Calculated properties

With r²SCAN+rVV10, we obtain for KScTe2 in Fd-3m an energy of formation of -1.43 eV per atom.

With r2SCAN, we obtain for B3Co10Fe in Fm-3m an energy of formation of -0.08 eV per atom.